Calculated properties

1. AgGaGe2AsP3 (space group No. 1): r²SCAN E_f -0.1 eV/atom
2. HfZr2N4 (space group Cmcm): r²SCAN+SOC (remark: The undoped crystal's own electrons and holes change the coefficient by 10 μV/K or more up to 10¹⁸ per cm³ at 300 K, up to 10¹⁹ at 600 K and up to 10²⁰ at 900 K, and the second set's often at heavier doping and lower temperature too. Those values, of which some even have their sign reversed, hang on the gap, and on giving electrons and holes the same relaxation time. r2SCAN usually makes a gap too narrow. HSE06 gives these bands a gap of 0.71 eV) σc/τ (undoped, 300 K) 0.016 ×10¹⁸ per Ω m s, σc/τ (undoped, 600 K) 0.58 ×10¹⁸ per Ω m s, σc/τ (undoped, 900 K) 2.4 ×10¹⁸ per Ω m s
3. Sc4Ti3O12 (space group No. 1): r²SCAN (remark: signs depend on the cell's orientation) piezoelectric stress constant (e11) -1.15 C/m², piezoelectric stress constant (e12) -1.55 C/m², piezoelectric stress constant (e13) -0.61 C/m², piezoelectric stress constant (e14) 0.04 C/m², piezoelectric stress constant (e15) 0.07 C/m², piezoelectric stress constant (e16) 0.70 C/m²
4. Nb4Pd (space group Fmmm): r²SCAN lowest q = 0 optical phonon frequency ν_opt (minus sign if imaginary) 52.80 cm^-1
5. TiNi2(10-10) surface (space group No. 194), 8.1 Å film: r²SCAN work function φ 4.2 eV
6. antifluorite Na2S (space group Fm-3m), F on S's site: r²SCAN with HSE06 band edges trap level Et − Ev (0/1+) 2.93 eV, trap depth Ec − Et (0/1+) 0.60 eV
7. CoN2 (space group Pnnm): GGA-PBEsol cell volume per atom 8 A^3/atom
8. Ca2PO3N (space group Pnma), (001) surface, ending in Ca over 2 O: r²SCAN surface formation energy 1.1 J/m²
9. Au2AsP2 (space group C2/m), holes: HSE06+SOC peak thermoelectric power factor per relaxation time at 300 K for a thermopower magnitude of 100 μV/K or more 3.7 ×10¹⁰ W/(m K² s)
10. UV(BO3)2 (space group R-3): r²SCAN+U mass per unit volume 6.10 g/cc
11. AuScS2 (space group No. 12): r²SCAN E_f -1.3 eV/atom
12. C14H8N4S6 (space group No. 2): r²SCAN+rVV10 shifted to the HSE06 gap refractive index n (λ → ∞) 2.01, high-frequency dielectric constant 4.03, n at 589 nm 2.04, long-wavelength Δn 0.475, birefringence Δn at 589 nm 0.580, photon energy hν at the 1 per micron onset of direct absorption 1.28 eV
13. ordered AgTe0.5S0.5 (space group No. 36), free holes: r²SCAN+SOC (remark: The undoped crystal's own electrons and holes change the coefficient by 10 μV/K or more up to 10²⁰ per cm³ at 300 K, up to 10²⁰ at 600 K and up to 10²¹ at 900 K, and the second set's often at heavier doping and lower temperature too. Those values, of which some even have their sign reversed, hang on the overlap, and on giving electrons and holes the same relaxation time. r2SCAN can close a real gap. HSE06 gives these bands no gap) absolute Seebeck coefficient S(T = 900 K) at doping level N = 1e+18 cm⁻³ -37 μV/K, absolute Seebeck coefficient S(T = 900 K) at doping level N = 1e+19 cm⁻³ -37 μV/K, absolute Seebeck coefficient S(T = 900 K) at doping level N = 1e+20 cm⁻³ -33 μV/K, absolute Seebeck coefficient S(T = 900 K) at doping level N = 1e+21 cm⁻³ 27 μV/K
14. Ta2V3Rh (space group No. 194): r²SCAN Vzz at the Ta nucleus -1.99 ×10²¹ V/m², η of the EFG at Ta 0.00, absolute value of the nuclear quadrupole coupling constant of tantalum 153 MHz, maximum tantalum nuclear quadrupole resonance (NQR) frequency 32.8 MHz, Vzz at the V nucleus -2.81 ×10²¹ V/m², η of the EFG at V 0.21
15. Sc6YBiO12 (space group No. 148): HSEsol lowest q = 0 optical phonon frequency ν_opt (minus sign if imaginary) 20.59 cm^-1
16. BaAuIn2Si (space group No. 107): r²SCAN C_abs/V of a small sphere in water (400–700 nm) 13 μm²/μm³, C_abs/V of a small sphere in water (700–1350 nm) 6.2 μm²/μm³
17. Sr2Sb2O5 (space group No. 62): r²SCAN per-atom electron population of the occupied Sb(5s) states 1.4, band center ε_5s − E_VBM of occupied Sb states -6.43 eV, per-atom electron population of the occupied Sb(5p) states 1.7, band center ε_5p − E_VBM of occupied Sb states -3.51 eV, per-atom electron population of the occupied O(2p) states 5.1, band center ε_2p − E_VBM of occupied O states -2.64 eV
18. Ta2WRu2 (space group No. 107): PET-OMat-S (machine-learned potential) lowest q = 0 optical phonon frequency ν_opt (minus sign if imaginary) 70.10 cm^-1
19. Zr5Zn4Al (space group No. 123): GGA-PBEsol E_f -0.3 eV/atom
20. glassy O0.4545Si0.3636N0.1818, Zr substituting for Si (Zr_Si): HSE (remark: this method failed its lab check in oxides; a learned potential made the glass; HSE06 spreads holes too much in silica; the carrier often lies away from the defect) site-to-site standard deviation of the ε(+1/0) transition level relative to the valence band maximum 0.18 eV, site-to-site standard deviation of the ε(0/-1) transition level relative to the valence band maximum 0.87 eV
21. CoNiSi2 (space group No. 31), 2 + 2 superlattice: DFT-LDA mean density of states in a window of roughly ±0.4 eV centred on EF 0.421 states/eV per atom
22. RhCu2In (space group I-4m2), (100) surface, 7.8 Å film: HSE (remark: doubtful) mean density of states in a window of roughly ±0.2 eV centred on EF 0.394 states/eV per atom
23. Zr4CN (space group No. 109): GGA-PBEsol cell volume per atom 16 A^3/atom
24. Sc3C4 (space group Cmcm), spin-orbit: if heavy: r²SCAN with the coupling to phonons Sommerfeld constant from r2SCAN with any spin-orbit coupling correction included 5.83 mJ/(mol K²)
25. epsilon-Cu3Sn (space group No. 59): r²SCAN+rVV10 E_f 0.0 eV/atom; vs observed: formation enthalpy = -32.8 kJ/mol, or -0.085 eV/atom (orthorhombic Cu3Ti type)
26. α-Ti3AlC2(0001) surface, top layer Al, then Ti: r²SCAN work function φ 4.3 eV
27. Cu2Au6Al (space group No. 69): r²SCAN per-atom electron population of the occupied Cu(3d) states 9.8, occupied Cu 3d band centre relative to EF -2.64 eV, per-atom electron population of the occupied Au(5d) states 9.7, occupied Au 5d band centre relative to EF -4.84 eV, per-atom electron population of the occupied Al(3p) states 2.6, occupied Al 3p band centre relative to EF -4.72 eV
28. CuInSiS4(110) surface (space group No. 82), top layer S, then Si, from the bulk band edges: HSE surface IP 6.7 eV
29. SeS2 (space group No. 166): r²SCAN+D3(BJ) cell volume per atom 21 A^3/atom
30. C54-TiSi2(311)//Si(111) interface, In on Si site, 1.3×10¹⁴ per cm²: HSE (remark: an idealized interface; the same calculation in r2SCAN failed its lab check) electron injection barrier at the contact 0.50 eV, p-type SBH 0.65 eV
31. NaBaTeF (space group No. 129): derived from diffusion Monte Carlo on cohesion (with LDA's fixed nodes) and from the RPA on formation and cohesion (on r²SCAN's orbitals) RPA underestimation of the cohesive energy 0.16 eV/atom
32. CaAg5In (space group No. 119): r²SCAN (remark: metallic, and in good metals electrons carry most of the heat) Wiedemann–Franz estimate of κe at T = 300 K 45 W m-1 K-1, Pugh's ductility index (B/G) 3.76, longitudinal speed of sound 3.58 km s⁻¹, transverse speed of sound 1.59 km s⁻¹, vm 1.79 km s⁻¹, Debye temperature θD 196 K, lower limit of lattice thermal conductivity 0.51 W m-1 K-1